DFT results

When Hf<sub>3</sub>SnO<sub>8</sub> (P1, #1) is calculated with DFT-r2SCAN, the theoretical least direct gap is 4.29 eV. We ran DFT-HSE06 on Ag<sub>3</sub>(NO<sub>3</sub>)<sub>2</sub>(N<sub>3</sub>) (Cmc2<sub>1</sub>, #36) and found that its theoretical least direct gap is 3.58 eV and its theoretical band gap with spin-orbit coupling is 3.53 eV. When AgIn<sub>5</sub>O<sub>8</sub> (F-43m, #216) is calculated with DFT-HSE06, the theoretical least direct gap is 0.30 eV, the theoretical band gap with spin-orbit coupling is 0.19 eV and the theoretical least direct gap with spin-orbit coupling is 0.19 eV. We ran DFT-HSE06 on Ca(AsF<sub>6</sub>)<sub>2</sub> (I-42d, #122) and found that its theoretical least direct gap is 8.23 eV and its theoretical band gap with spin-orbit coupling is 8.23 eV. We ran DFT-HSE06 on C<sub>26</sub>H<sub>22</sub>Cu<sub>3</sub>N<sub>8</sub>O<sub>10</sub> (P-1, #2) and found that its theoretical least direct gap is 2.56 eV. When α-La<sub>2</sub>S<sub>3</sub> is calculated with GW (G0W0@r²SCAN), the theoretical least direct gap is 2.06 eV, the quasiparticle weight at valence top is 0.77, the quasiparticle weight at conduction bottom is 0.80, the theoretical band gap with spin-orbit coupling is 2.03 eV and the theoretical least direct gap with spin-orbit coupling is 2.03 eV. Measurements on La2S3 (phase not stated) find a band gap of 2.77 eV. Measurements on La2S3 (γ, Th3P4-defect structure, I-43d) find an optical gap of 2.8 eV. We ran DFT-HSE06 on TlCaNdCl6 (P-31c) (remark: 4f levels left out) and found that its theoretical least direct gap is 5.35 eV, its theoretical band gap with spin-orbit coupling is 5.01 eV and its theoretical least direct gap with spin-orbit coupling is 5.09 eV. We ran DFT-HSE06 on H<sub>2</sub>Si<sub>2</sub>O<sub>3</sub> (R-3, #148) and found that its theoretical least direct gap is 8.25 eV and its theoretical band gap with spin-orbit coupling is 8.09 eV.